{"compound": "CGe3Pb2Si2", "space_group": "Fmm2, No. 42", "system": "constrained to the Sn2Si2Ge3C lattice", "method": "rev-vdW-DF2", "Fermi-level density of states [states/eV per atom]": 0.143}
{"compound": "In2LiMg2Ni3", "space_group": "P-4m2, No. 115", "method": "optB88-vdW", "Fermi-level density of states [states/eV per atom]": 0.472}
{"compound": "CoPd3Si4", "space_group": "Pm, No. 6", "system": "under biaxial strain of +2.4% in the (001) plane, other dimensions fixed", "method": "PBE", "Fermi-level density of states [states/eV per atom]": 0.280}
{"compound": "FeLa2LuO6", "space_group": "P4/mmm, No. 123", "system": "5 GPa", "method": "rVV10", "Fermi-level density of states [states/eV per atom]": 0.482, "spin polarisation near the Fermi level [%]": -82.06, "maximum site-projected spin moment [μB]": 2.029}